{"compound": "Fe3 Ni13", "space_group": "P4/mmm, tetragonal", "method": "DFT (r2SCAN)", "unit cell volume [Å³]": 172.2, "number of formula units Z": 1, "volume per atom [Å³]": 10.76}